First-principles data

r2SCAN gives Ag3MnP2O8 [P-1] a maximum spin magnetic moment on a single atom of 3.463 Bohr magnetons.

r2SCAN gives Pb2MgNpO8 [Cmmm] an effective mass of electrons of 1.90 m_0.

r2SCAN gives Ba<sub>2</sub>Pd<sub>3</sub>CuSb<sub>4</sub> [P-4m2, no. 115] a lightness in the CIE L*a*b* color space of 65, a CIELAB a* (+ red, − green) of 18, a CIELAB b* of 0.00 and a C* of 18.

r2SCAN+U gives Sr<sub>3</sub>Ca<sub>5</sub>Mn<sub>8</sub>O<sub>24</sub> [P4/mmm, no. 123] a ΔE<sub>f</sub> of -2.51 eV atom⁻¹.

HSE06 predicts that KLi<sub>2</sub>AgBr<sub>4</sub> [I-42m, no. 121] has a calculated minimum direct energy gap of 4.45 eV and a calculated E<sub>g</sub> (with SOC) of 4.38 eV.

r2SCAN+rVV10 predicts that Fd-3m NdMg<sub>2</sub>(111) grown on R-3c indium fluoride (0001) has a shortest distance across the interface of 1.89 Å and an interfacial dipole energy of -0.93 eV.

r2SCAN gives VPd4Au [Pmmm] an elastic shear modulus of 64.1 GPa, a Young's modulus of 172 GPa, a transverse contraction ratio of 0.34, a crystallographic density D<sub>x</sub> of 12.4 g cm⁻³, an inverse volume compressibility of 178 GPa and a universal anisotropy of 0.86.

r2SCAN gives Ni<sub>5</sub>Zn<sub>2</sub>GeB<sub>2</sub> [P4/mbm, no. 127] an interband ε<sub>2</sub> at 0.5 eV of 85, an interband ε<sub>2</sub> at 0.75 eV of 48, an interband ε<sub>2</sub> at 1 eV of 43, an interband ε<sub>2</sub> at 1.25 eV of 27, an interband ε<sub>2</sub> at 1.5 eV of 19 and an interband ε<sub>2</sub> at 2 eV of 14.